DFT results

YMo2Ga4 (I4/mmm, no. 139)
functional: DFT-r2SCAN
energy above hull: 32 meV/atom
cohesive energy: 4.22 eV/atom
states at Fermi level: 0.45 per eV per atom
unenhanced Sommerfeld coefficient: 7.42 mJ/(mol K²)
density: 7.92 g/cm³

FeNi3Pt12 (P4/mmm, no. 123)
functional: DFT-r2SCAN
energy above hull: 21 meV/atom
cohesive energy: 5.56 eV/atom
states at Fermi level: 1.25 per eV per atom
unenhanced Sommerfeld coefficient: 47.2 mJ/(mol K²)
density: 18.56 g/cm³
formation energy with spin-orbit coupling: -0.126 eV/atom

MgZr3As4 (Cmmm, no. 65)
functional: DFT-r2SCAN
energy above hull: 33 meV/atom
cohesive energy: 4.92 eV/atom
states at Fermi level: 0.40 per eV per atom
unenhanced Sommerfeld coefficient: 7.60 mJ/(mol K²)
density: 6.07 g/cm³

Rb3Ni2Cl8 (C2)
functional: r2SCAN+U+rVV10
energy above hull: 130 meV/atom
states at Fermi level: 0.27 per eV per atom
unenhanced Sommerfeld coefficient: 8.3 mJ/(mol K²)
density: 2.94 g/cm³

MnPd6Au5 (Cmmm, no. 65)
functional: DFT-r2SCAN
energy above hull: 6 meV/atom
cohesive energy: 3.95 eV/atom
states at Fermi level: 0.44 per eV per atom
unenhanced Sommerfeld coefficient: 12.6 mJ/(mol K²)
density: 14.56 g/cm³
formation energy with spin-orbit coupling: -0.215 eV/atom

Y2NiZnSi2 (Pmm2, no. 25)
functional: DFT-r2SCAN
energy above hull: 7 meV/atom
cohesive energy: 4.73 eV/atom
states at Fermi level: 0.52 per eV per atom
unenhanced Sommerfeld coefficient: 7.32 mJ/(mol K²)
density: 5.23 g/cm³

LaCuAl11 (C2/m, no. 12)
functional: DFT-r2SCAN
energy above hull: 42 meV/atom
cohesive energy: 3.80 eV/atom
states at Fermi level: 0.41 per eV per atom
unenhanced Sommerfeld coefficient: 12.5 mJ/(mol K²)
density: 3.70 g/cm³

Ca2Sn3 (Cmce, no. 64)
functional: DFT-r2SCAN
energy above hull: 137 meV/atom
cohesive energy: 3.28 eV/atom
states at Fermi level: 0.44 per eV per atom
unenhanced Sommerfeld coefficient: 5.20 mJ/(mol K²)
density: 4.90 g/cm³
formation energy with spin-orbit coupling: -0.493 eV/atom

Ba12Pd5O2 (C2/m, no. 12)
functional: DFT-r2SCAN
energy above hull: 83 meV/atom
cohesive energy: 3.52 eV/atom
states at Fermi level: 0.39 per eV per atom
unenhanced Sommerfeld coefficient: 17.7 mJ/(mol K²)
density: 5.28 g/cm³

Sr2Pd12Cu5 (R-3m)
functional: DFT-r2SCAN
energy above hull: 37 meV/atom
cohesive energy: 4.06 eV/atom
states at Fermi level: 0.65 per eV per atom
unenhanced Sommerfeld coefficient: 29.3 mJ/(mol K²)
density: 9.49 g/cm³

LaNi2Zn3 (P6/mmm, no. 191)
functional: DFT-r2SCAN
energy above hull: 14 meV/atom
cohesive energy: 3.30 eV/atom
states at Fermi level: 0.67 per eV per atom
unenhanced Sommerfeld coefficient: 9.42 mJ/(mol K²)
density: 7.76 g/cm³

Zr6Zn2In (Immm)
functional: DFT-r2SCAN
energy above hull: 92 meV/atom
cohesive energy: 4.57 eV/atom
states at Fermi level: 0.86 per eV per atom
unenhanced Sommerfeld coefficient: 18.27 mJ/(mol K²)
density: 6.86 g/cm³

MgMn3Fe3P4 (P-6m2)
functional: DFT-r2SCAN
energy above hull: 65 meV/atom
cohesive energy: 4.05 eV/atom
states at Fermi level: 0.29 per eV per atom
unenhanced Sommerfeld coefficient: 7.5 mJ/(mol K²)
density: 5.94 g/cm³

ScRuPtZn (Pmmm, no. 47)
functional: DFT-r2SCAN
energy above hull: 53 meV/atom
cohesive energy: 5.08 eV/atom
states at Fermi level: 0.39 per eV per atom
unenhanced Sommerfeld coefficient: 3.72 mJ/(mol K²)
density: 11.18 g/cm³
formation energy with spin-orbit coupling: -0.692 eV/atom

Ni14SnSb (P4/mmm)
functional: DFT-r2SCAN
energy above hull: 50 meV/atom
cohesive energy: 4.45 eV/atom
states at Fermi level: 0.95 per eV per atom
unenhanced Sommerfeld coefficient: 35.8 mJ/(mol K²)
density: 9.51 g/cm³
formation energy with spin-orbit coupling: -0.015 eV/atom

Mn2PtGa (P4/mmm, no. 123)
functional: DFT-r2SCAN
energy above hull: 0.0 meV/atom
cohesive energy: 4.28 eV/atom
states at Fermi level: 0.39 per eV per atom
unenhanced Sommerfeld coefficient: 3.72 mJ/(mol K²)
density: 10.69 g/cm³
formation energy with spin-orbit coupling: -0.529 eV/atom

TiMnGe (P-62m)
functional: DFT-r2SCAN
energy above hull: 0.0 meV/atom
cohesive energy: 4.51 eV/atom
states at Fermi level: 0.36 per eV per atom
unenhanced Sommerfeld coefficient: 2.52 mJ/(mol K²)
density: 6.36 g/cm³

La2RhIn (Pnma, no. 62)
functional: DFT-r2SCAN
energy above hull: 5 meV/atom
cohesive energy: 4.67 eV/atom
states at Fermi level: 0.84 per eV per atom
unenhanced Sommerfeld coefficient: 7.92 mJ/(mol K²)
density: 7.22 g/cm³

Ba4Ir3O10 (P21/c, no. 14)
functional: DFT-r2SCAN
energy above hull: 0.0 meV/atom
cohesive energy: 5.38 eV/atom
states at Fermi level: 0.24 per eV per atom
unenhanced Sommerfeld coefficient: 9.5 mJ/(mol K²)
density: 8.38 g/cm³
formation energy with spin-orbit coupling: -1.987 eV/atom
measured: Sommerfeld coefficient = 17 mJ/(mol K²) (insulator, linear term from 0.2 to 2.5 K)

La4IrGe3 (Pmm2)
functional: DFT-r2SCAN
energy above hull: 86 meV/atom
cohesive energy: 5.18 eV/atom
states at Fermi level: 0.76 per eV per atom
unenhanced Sommerfeld coefficient: 14.32 mJ/(mol K²)
density: 7.62 g/cm³
formation energy with spin-orbit coupling: -0.870 eV/atom

LaMgZnIn2 (I-4m2, no. 119)
functional: DFT-r2SCAN
energy above hull: 47 meV/atom
cohesive energy: 2.82 eV/atom
states at Fermi level: 0.28 per eV per atom
unenhanced Sommerfeld coefficient: 3.25 mJ/(mol K²)
density: 6.15 g/cm³

Na2LiMnAs2 (Ibam)
functional: DFT-r2SCAN
energy above hull: 24 meV/atom
cohesive energy: 2.76 eV/atom
states at Fermi level: 0.22 per eV per atom
unenhanced Sommerfeld coefficient: 3.12 mJ/(mol K²)
density: 3.44 g/cm³

GaTi2S4 (Fd-3m, no. 227)
functional: DFT-r2SCAN
energy above hull: 54 meV/atom
cohesive energy: 4.77 eV/atom
states at Fermi level: 0.14 per eV per atom
unenhanced Sommerfeld coefficient: 2.38 mJ/(mol K²)
density: 3.70 g/cm³

HfZn2Al3 (Cmmm)
functional: DFT-r2SCAN
energy above hull: 64 meV/atom
cohesive energy: 3.57 eV/atom
states at Fermi level: 0.25 per eV per atom
unenhanced Sommerfeld coefficient: 3.48 mJ/(mol K²)
density: 6.74 g/cm³
formation energy with spin-orbit coupling: -0.228 eV/atom